DFT results

- melt-quenched amorphous boron zirconium yttrium oxide (Zr/(B+Zr+Y) = 0.25, Y/(B+Zr+Y) = 0.24): r2SCAN with HSE06's shift (remark: a learned potential made the glass) theoretical Tauc gap 5.720 eV, refractive index at 633 nm 1.861
- ordered LiTaSe0.5S1.5 (P3m1), ε_[1-100] = -0.75%, uniaxial: DFT-PBEsol volume 15.8 A^3/atom